Calculated properties

Ba2LaNbO6 (R-3) was studied in r²SCAN, where its phonon entropy at 50 K equals 37 J/(mol K), its phonon entropy at 100 K equals 100 J/(mol K), its phonon entropy at 200 K equals 207 J/(mol K), its phonon entropy at 298 K equals 286 J/(mol K), its phonon entropy at 600 K equals 445 J/(mol K) and its phonon entropy at 1000 K equals 569 J/(mol K).
Within r²SCAN, BiRe2O6 (C2/c) is found to have a ΔE_hull of 0.0 meV per atom, a cohesive energy (E_coh) of 5.44 eV/atom, a N(EF) of 0.25 per eV per atom, a γ_bare of 5.31 mJ/(mol K²), a density of 10.26 g/cm³ and a formation energy E_f calculated with spin–orbit coupling (SOC) of -1.552 eV/atom.
Ag6MgF12 (R-3) was studied in r²SCAN, where its phonon entropy at 50 K equals 76 J/(mol K), its phonon entropy at 100 K equals 213 J/(mol K), its phonon entropy at 200 K equals 445 J/(mol K), its phonon entropy at 298 K equals 610 J/(mol K), its phonon entropy at 600 K equals 925 J/(mol K) and its phonon entropy at 1000 K equals 1163 J/(mol K).
Within r²SCAN, Ti3TaIr12 (P4/mmm) is found to have a ΔE_hull of 0.0 meV per atom, a cohesive energy (E_coh) of 7.50 eV/atom, a N(EF) of 0.55 per eV per atom, a γ_bare of 20.8 mJ/(mol K²), a density of 18.94 g/cm³ and a formation energy E_f calculated with spin–orbit coupling (SOC) of -0.774 eV/atom.
Ba3Pd4Sn4 (Immm) was studied in r²SCAN, where its ΔE_hull equals 92 meV per atom, its cohesive energy (E_coh) equals 3.94 eV/atom, its N(EF) equals 0.58 per eV per atom, its γ_bare equals 15.1 mJ/(mol K²), its density equals 7.18 g/cm³ and its formation energy E_f calculated with spin–orbit coupling (SOC) equals -0.701 eV/atom.
lanthanum trialuminide (LaAl3) (Cmcm) was studied in r²SCAN, where its ΔE_hull equals 9 meV per atom, its cohesive energy (E_coh) equals 4.15 eV/atom, its N(EF) equals 0.22 per eV per atom, its γ_bare equals 2.04 mJ/(mol K²) and its density equals 4.03 g/cm³. Experiment gives LaAl3 (P63/mmc) a density of 4.12 g/cm³ (X-ray density).
Within r²SCAN+rVV10, a-B0.47Al0.33Si0.2O0.718N0.588 (remark: a learned potential made the glass) is found to have a lattice vibrational entropy at room temperature of 1.36 k_B per atom and a zero-point vibrational energy of 116 meV per atom.
Sr2Ru4Si3Ge (Amm2) was studied in PBEsol+DMFT, where its Sommerfeld coefficient γ equals 8.95 mJ/(mol K²).
HfNiGe2 (P2_1/m) was studied in PBEsol+DMFT, where its Sommerfeld coefficient γ equals 2.916 mJ/(mol K²).
Within PBEsol+DMFT, TiIrAgAl6 (P4mm) is found to have a Sommerfeld coefficient γ of 8.829 mJ/(mol K²).
TiNi6Ga (P4/mmm) was studied in PBEsol+DMFT, where its Sommerfeld coefficient γ equals 20.136 mJ/(mol K²).
Within PBEsol+DMFT, Cu2NiO2 (R-3m) is found to have a Sommerfeld coefficient γ of 11.190 mJ/(mol K²).